Formula, Symmetry, Theory, Remark, Result
Hf1 Pt2 S2 Se4, "P3m1, No. 156", HSE06+D3, -, cell volume (9 atoms) 196.8 Å³
In1 N2 Sc1, "C2/m, No. 12", PET-OMat-S (machine-learned potential), -, cell volume 295.3 Å³; number of atoms in the cell 24
Cd2 O3 Sr1, "Immm, No. 71", DFT (r2SCAN), -, cell volume 179.2 Å³; number of atoms in the cell 12
O6 Si2 Sn1, "C222, No. 21", DFT (PBEsol), -, cell volume 292.7 Å³; number of formula units Z 2
YbPdGa2, Cmcm, DFT (r2SCAN), -, cell volume 293.3 Å³; number of atoms in the cell 16; volume per atom 18.33 Å³
La4 P2 Sb1 Se1, "P2/m, No. 10", PET-OMAD-S (machine-learned potential), -, cell volume (Z = 1) 230.5 Å³
H4 In3 Te4 Tl1, "P1, No. 1", rVV10, -, cell volume 349.5 Å³; number of atoms in the cell 12
As1 Ca2 Mg2 P2 Sb1 Sr2, "Cm, No. 8", DFT (PBEsol), -, cell volume 519.4 Å³; number of atoms in the cell 20
Se1 V1, "P63/mmc, No. 194", MACE-MPA-0 (machine-learned potential), not the ground state, cell volume 71.69 Å³; number of atoms in the cell 4
Ag1 Cu1 Nb3, "I4mm, No. 107", DFT (PBEsol), doubtful: it relaxed to a cell whose proportions differ from the given one's by over 8%, cell volume (10 atoms) 162.6 Å³
PbCl2-type ThS2, -, SevenNet-0 (machine-learned potential), -, cell volume (12 atoms) 271.4 Å³
ZrIr2Ga, P4/mmm, hybrid DFT (HSE06), -, cell volume 62.64 Å³; number of formula units Z 1
Co2 Nb1 Rh1, "P4/mmm, No. 123", MACE-MPA-0 (machine-learned potential), -, cell volume (4 atoms) 52.59 Å³; volume per atom 13.15 Å³
Al1 Co1 Cu1, "F-43m, No. 216", MS2, -, cell volume 162.0 Å³; number of formula units Z 4
LaPd2In, P63/mmc, DFT (r2SCAN), -, cell volume 176.8 Å³; number of atoms in the cell 8
Nb1 Se1 Te1, "P3m1, No. 156", r2SCAN+rVV10, -, cell volume (Z = 1) 73.41 Å³; volume per atom 24.47 Å³